Q: What does r²SCAN give for Sc5Ni4Au (P4/mmm, no. 123)?
A: The real permittivity ε′ at 633 nm is -1.0 and the imaginary permittivity ε″ at 633 nm is 6.4.

Task: estimate the r²SCAN+rVV10 result for SnSbTe2 (P4/mmm).
Answer: real permittivity ε′ at 633 nm -23 and imaginary permittivity ε″ at 633 nm 21

Task: estimate the r²SCAN result for TiAl14 (P42/mnm, no. 136).
Answer: real permittivity ε′ at 633 nm -35 and imaginary permittivity ε″ at 633 nm 41

Q: What does r²SCAN give for Y3Ru2Zn3 (Cmcm, no. 63)?
A: The real permittivity ε′ at 633 nm is -1.5 and the imaginary permittivity ε″ at 633 nm is 23.

Q: What does r²SCAN give for Mg8NiIn2 (Immm)?
A: The real permittivity ε′ at 633 nm is -21 and the imaginary permittivity ε″ at 633 nm is 36.

Q: What does r²SCAN give for Ca2AgGa3 (Cm, no. 8)?
A: The real permittivity ε′ at 633 nm is -0.40 and the imaginary permittivity ε″ at 633 nm is 23.

Q: What does r²SCAN give for Ca4AgIn12 (Im-3m)?
A: The real permittivity ε′ at 633 nm is -23 and the imaginary permittivity ε″ at 633 nm is 18.

Task: estimate the r²SCAN result for Mg2GaSn2 (Cmc21, no. 36).
Answer: real permittivity ε′ at 633 nm -32 and imaginary permittivity ε″ at 633 nm 32

Q: What does r²SCAN give for SrNi2Si2 (Cmcm, no. 63)?
A: The real permittivity ε′ at 633 nm is -2.3 and the imaginary permittivity ε″ at 633 nm is 18.

Task: estimate the r²SCAN result for Mg7Ga5 (C2/m, no. 12).
Answer: real permittivity ε′ at 633 nm -37 and imaginary permittivity ε″ at 633 nm 21

Task: estimate the r²SCAN result for Hf2TiZn (P4/mmm, no. 123).
Answer: real permittivity ε′ at 633 nm 5.4 and imaginary permittivity ε″ at 633 nm 18

Q: What does r²SCAN give for CaHf2ZrN4 (Imma, no. 74)?
A: The real permittivity ε′ at 633 nm is -4.0 and the imaginary permittivity ε″ at 633 nm is 2.8.

Q: What does r²SCAN give for Ta2IrSi2 (C2/m)?
A: The real permittivity ε′ at 633 nm is 7.8 and the imaginary permittivity ε″ at 633 nm is 23.

Task: estimate the r²SCAN result for CrGa2 (P4/mmm, no. 123).
Answer: real permittivity ε′ at 633 nm 22 and imaginary permittivity ε″ at 633 nm 19

Task: estimate the r²SCAN result for Y2Rh5B4 (Fmmm, no. 69).
Answer: real permittivity ε′ at 633 nm -1.0 and imaginary permittivity ε″ at 633 nm 21

Task: estimate the r²SCAN result for RhPdZn4 (C2/m, no. 12).
Answer: real permittivity ε′ at 633 nm -5.5 and imaginary permittivity ε″ at 633 nm 13